monoclinic PbTcO₄ (P2₁/c, #14); DFT-r2SCAN; field gradient Vzz (Pb): -6.02 ×10²¹ V/m²; field gradient's asymmetry (Pb): 0.95; field gradient Vzz (Tc): 5.98 ×10²¹ V/m²; field gradient's asymmetry (Tc): 0.25; quadrupole coupling size (Tc): 18.7 MHz; highest NQR line (Tc): 3.09 MHz
monoclinic Zr₃Cu₂Al₄ (C2/m, #12); DFT-r2SCAN (remark: metallic, and in good metals electrons carry most of the heat); bulk over shear modulus: 1.50; longitudinal sound speed: 6.49 km/s; transverse sound speed: 3.86 km/s; mean sound speed: 4.27 km/s; Debye temperature: 493 K; minimum lattice thermal conductivity: 1.2 W/(m K)
trigonal Ca₁₀(AsO₄)₆Se (P3̄, #147), 300 K; DFT-r2SCAN; median free path (heat carriers): 5.8 nm; median speed (heat carriers): 2.4 km/s; median lifetime (heat carriers): 2.2 ps
orthorhombic NaBa₂O (Cmme, #67); r2SCAN+rVV10; interband ε2 (3 eV): 0.90; interband ε2 (5 eV): 1.5